With HSE06, we obtain for WFe5Si4 (No. 123) a calculated band gap of 0.00 eV.